Simulation summary

crystal & space group & theory & result \\
\hline
KBiTe2 & Fd-3m & r2SCAN+rVV10 & cell volume V (64 atoms) 2307 Å³ \\
RbLaNb2O7 & Imma & DFT (r2SCAN) & cell volume V (Z = 4) 671.9 Å³ \\
KGaSn2Se6 & P1 & r2SCAN+rVV10 & cell volume V (Z = 2) 595.0 Å³ \\
InMoO4F & C2/m & PET-OMat-S (machine-learned potential) & cell volume V 502.8 Å³; number of atoms in the cell 28 \\
Ag3ScCl6 & R-3 & DFT-LDA & cell volume V (hexagonal axes, 30 atoms) 648.9 Å³ \\
Co3Ni3Al5Ge & Cmm2 & DFT (r2SCAN) & cell volume V 279.4 Å³; number of formula units Z 2 \\
TaMo3S4Se4 & Pm & rVV10 & cell volume V 243.4 Å³; number of formula units Z 1 \\
Ni2TiO4 (nickel orthotitanate) & Fd-3m & r2SCAN+U & cell volume V 582.4 Å³; number of atoms in the cell 56 \\
Mg2GeZnO4 & P4mm & DFT (PBE) & cell volume V (Z = 1) 95.69 Å³ \\
HfZrCN & P4/mmm & PET-OMat-S (machine-learned potential) & cell volume V (Z = 1) 49.37 Å³; volume per atom 12.34 Å³ \\
Ti16C5N3 & Cm & DFT (r2SCAN) & cell volume V 617.8 Å³; number of formula units Z 2 \\
BaLaN & P4/nmm & MACE-MPA-0 (machine-learned potential) & cell volume V (Z = 2) 207.5 Å³; volume per atom 34.59 Å³ \\